Rb7NbBi2Sb2 in Pmn21 was studied in r2SCAN+rVV10, where its formation energy equals -0.5 eV per atom.